DFT results

According to CAM-B3LYP+SOC, monoclinic In2Ti2O7 (space group C2/m) ((001) in-plane biaxial strain of -2%) has a lowest optical phonon at the zone centre (negative if imaginary) of 106.3 cm⁻¹.
At the vdW-DF3-opt2 level, orthorhombic BN (space group Fmm2) (applied [001]–[010] shear of +5.4%) shows a lowest optical phonon at the zone centre (negative if imaginary) of 740.6 cm⁻¹.